- CrNi5 [F-43m]: r²SCAN+rVV10 (remark: not the ground state) cell volume 274.9 Å³, number of atoms in the cell 24